DFT results

formula  symmetry  case  method  remark  transition level above valence band (+1/0) [eV]  transition level below conduction band (+1/0) [eV]
Ga1 Ni2 Sb1 Ti2  I-42d  Se_Sb  r2SCAN with HSE06 band edges  further charges may be stable  0.70  0.02